compound; symmetry; system; theory; result
AgAlSiSe4; I-4, #82; -; DSH+SOC; calculated smallest direct gap 3.616 eV
ordered Mg0.2Hg0.2Zn0.6Se; R3m, #160; in the MgHgZn3S5 lattice; HSE06 hybrid DFT; calculated smallest direct gap 1.713 eV
Pb2TiSiO6; P4/mmm, #123; -; DD-r2SCANH; calculated smallest direct gap 2.144 eV
indium disilicate (In2Si2O7); C2/m, #12; [010] axis strained uniaxially by -2.4%; DFT (PBEsol); calculated smallest direct gap 2.970 eV
niobium tin selenide Nb2Sn3Se10; C2/m, #12; -; HISS; calculated smallest direct gap 0.570 eV
ordered W0.75Mo0.25O3; I4mm, #107; pressurized to 12 GPa; evGW@r2SCAN; calculated smallest direct gap 1.509 eV
InHCl; I4/mmm, #139; pressurized to 2 GPa; evGW@r2SCAN; calculated smallest direct gap 4.750 eV
In5NP4; R3m, #160; [0001] axis strained uniaxially by -3%; HISS; "calculated smallest direct gap 0.524 eV; energy relative to the unstrained cell 9.158 meV/atom; uniaxial stress, positive in tension -4.257 GPa"